At the DFT-r2SCAN level, Ca2Te2O7 (Cm) (remark: without LO-TO splitting) shows a maximum zone-center phonon frequency (no LO-TO splitting) of 775 cm^-1.
At the DFT-PBEsol level, BCCo2In2Rh4 (I4/mmm) shows a bulk elastic modulus of 224 GPa.
According to DFT-r2SCAN, Cl4Li6O (R-3c) has a me* (DOS) of 0.51 mₑ, a conduction band effective density of states Nc at 300 K of 9.2e+18 cm^-3, an E_CB2 − E_CB1 of 1.44 eV, an effective hole mass of 1.5 mₑ, a DOS effective mass m*_DOS (holes) of 11 mₑ and an effective density of states for holes at T = 300 K of 9.4e+20 cm^-3.
According to DFT-HSE06, HgI2 (mercuric iodide) (P63/mmc) has a theoretical minimum vertical gap between the valence and conduction bands of 1.60 eV. Experiment gives HgI2 (red tetragonal, P42/nmc) a band gap of 2.1 eV (300 K).
According to r2SCAN+rVV10, Ba3Se2Te (P-3m1) has an rms atomic displacement of barium per Cartesian direction at 298 K of 0.104 Å, an rms atomic displacement of tellurium per Cartesian direction at 298 K of 0.107 Å and an rms atomic displacement of selenium per Cartesian direction at 298 K of 0.107 Å.
According to DFT-PBEsol, AsPdRu (P4/nmm) (remark: without LO-TO splitting) has a maximum zone-center phonon frequency (no LO-TO splitting) of 285 cm^-1.
At the DFT-r2SCAN level, F6GaLiRa (P312) shows an electron effective mass m* of 0.52 mₑ.
According to DFT-HSE06, Ba3O9Ru2Sc (P-3m1) has a largest local spin magnetic moment μ_spin of 1.970 μ_B.
At the HSE06 with spin–orbit coupling level, holes in Y2CrO6 (C2/c) shows a S (300 K, doping 1e+18 cm⁻³) of 756 μV K⁻¹, a S (300 K, doping 1e+19 cm⁻³) of 557 μV K⁻¹, a S (300 K, doping 1e+20 cm⁻³) of 361 μV K⁻¹ and a S (300 K, doping 1e+21 cm⁻³) of 175 μV K⁻¹.
At the r2SCAN+D3(BJ) level, AsO6SbU (Cm) (m/n superlattice, m = 1, n = 1) shows an average distance from Sb to its 4 nearest neighbors of 2.087 Å and an average distance from As to its 4 nearest neighbors of 1.943 Å.
According to r2SCAN+rVV10, AgAs2In3S2 (P-4m2) (calculated at 300 K) has a phonon thermal conductivity in the a direction inside one 100 nm grain of 1.9 W/m-K, a lattice thermal conductivity along the b axis within a single 100 nm grain of 1.9 W/m-K and a grain-interior phonon thermal conductivity parallel to c at 100 nm grain size of 0.40 W/m-K.
According to r2SCAN+rVV10, Cs4SnTe4 (P-43m) has a theoretical VBM–CBM gap of 1.61 eV.
At the DFT-r2SCAN level, AgTa3 (Cmmm) shows a bare intraband plasma frequency ħω_p of 5.43 eV, a minimum Drude plasma frequency over polarization directions of 4.12 eV, a lowest bulk plasmon energy of 16.24 eV, a LSPR quality factor −ε′/ε″ (λ = 633 nm) of 0.58, a solar absorptance of an opaque sample of 35 % and a daylight transmittance of a 10 nm film of 25 %.
At the DFT-HSE06 level, PbAl2Si2O8 (C2/c) shows a theoretical VBM–CBM gap of 5.96 eV.
According to DFT-r2SCAN, Ga3Sr2Zn2 (C2/m) has an average Bader volume of Sr of 21.6 Å^3, an average Bader volume of Zn of 25.3 Å^3 and an average Bader volume of Ga of 25.5 Å^3.
At the DFT-HSE06 level, Ca6In2O (Fm-3m) shows a theoretical VBM–CBM gap of 0.00 eV.